Computed values

We ran DFT (r2SCAN) on orthorhombic Er5Si4 (remark: metallic, and in good metals electrons carry most of the heat) and found that its Debye temperature is 287 K and its minimum lattice thermal conductivity is 0.64 W/(m K).